compound, symmetry, method, remark, result
CuMg6ZnO8, "P4/mmm, No. 123", HSE, -, electronic permittivity 3.49; refractive index 1.87; birefringence 0.000; reflectance below the gap 0.091; electronic polarisability 16.2 Å³ per formula unit
NiCo2O6, "Cmce, No. 64", r2SCAN+U+rVV10 and HSE06, has imaginary modes, electronic permittivity 8.31; refractive index 2.88; birefringence 1.510; reflectance below the gap 0.235; electronic polarisability 15.1 Å³ per formula unit; highest polar longitudinal frequency 726 cm-1
Sr3HfTi2O9, "P-3m1, No. 164", r²SCAN, -, electronic permittivity 5.01; ionic permittivity 248; refractive index 2.24; birefringence 0.006; reflectance below the gap 0.146; electronic polarisability 25.8 Å³ per formula unit
Sr2Ga6O11, Pnnm, r²SCAN, -, "electronic permittivity 3.39; lowest optical vibration at Γ -15 cm⁻¹; highest vibration at Γ, with the longitudinal shift 823 cm⁻¹"